formula & symmetry & theory & result \\
\hline
Sr2Zn4InGaGe2 & Amm2, No. 38 & r2SCAN+SOC & cell volume V 420.0 Å³; number of formula units Z 2 \\
NiGeS & P213, No. 198 & r²SCAN & volume of the unit cell 177.7 Å³; number of atoms in the cell 12; volume per atom 14.81 Å³ \\
Ba24HgZr5O36 & P-3, No. 147 & r2SCAN0 & conventional cell volume 1199 Å³; number of formula units Z 1 \\
CsRbLi2Mo2O8 & P3, No. 143 & MACE-MPA-0 (machine-learned potential) & conventional cell volume 276.8 Å³; number of formula units Z 1; volume per atom 19.77 Å³ \\
TiAuAl & P63/mmc, No. 194 & r²SCAN & volume of the conventional unit cell 98.22 Å³; number of atoms in the cell 6; volume per atom 16.37 Å³ \\
wurtzite gallium monophosphide & P63mc, No. 186 & GFN1-xTB (tight binding) & volume of the unit cell (4 atoms) 90.14 Å³ \\
GeSn4C & P3m1, No. 156 & r²SCAN & unit-cell volume (Z = 1) 164.0 Å³ \\
LiLa2O2(AsO4) & C2, No. 5 & r²SCAN & conventional cell volume (Z = 2) 279.8 Å³ \\
Nb2OsIrSn2 & R3m, No. 160 & LDA & conventional cell volume (hexagonal axes) 347.4 Å³; number of atoms in the cell 18 \\
NaBaAgHfSe4 & I-4 & r²SCAN & unit cell volume 468.1 Å³; number of atoms in the cell 16 \\
CsMoO3(OH) & P21/c & HSE06 & volume of the unit cell (28 atoms) 547.1 Å³ \\
CsNaOsO4 & I-4, No. 82 & r²SCAN & unit cell volume (Z = 2) 326.7 Å³ \\
Zr2Nb2VN5 & P3m1 & PET-OMAD-S (machine-learned potential) & cell volume 107.4 Å³; number of formula units Z 1 \\
V3MoSe8 & P-6m2, No. 187 & rVV10 & volume of the conventional unit cell (12 atoms) 253.7 Å³ \\
Ni6ZnPb & P-6m2, No. 187 & PET-OMat-S (machine-learned potential) & unit cell volume 100.9 Å³; number of formula units Z 1 \\
LuAuTe2 & R-3m & r²SCAN & unit cell volume (hexagonal axes, Z = 3) 425.8 Å³ \\